Within PET-OMAD-S (machine-learned potential), TiAl3Cu12 in Fmm2 (-0.5% uniaxial strain along [100]) is found to have an energy relative to the unstrained cell of 0.202 meV/atom and a uniaxial stress, positive in tension of -1.060 GPa.
Within MACE-MPA-0+D3(BJ) (machine-learned potential), HgInTeI in P3m1 (+1.6% biaxial strain in the (0001) plane, other dimensions held) is found to have an energy relative to the unstrained cell of 2.915 meV/atom and a mean in-plane stress, positive in tension of 0.772 GPa.
Within PET-OMat-S (machine-learned potential), NiAgGa4 in P4/mmm (-1% uniaxial strain along [001]) is found to have an energy relative to the unstrained cell of 0.233 meV/atom and a uniaxial stress, positive in tension of -0.424 GPa.
Within r2SCAN, trigonal Mg₅ZnS₂Te₄ in No. 156 (+2.4% biaxial strain in (0001), no Poisson relaxation) is found to have an energy relative to the unstrained cell of 10.19 meV/atom and a mean in-plane stress, positive in tension of 2.227 GPa.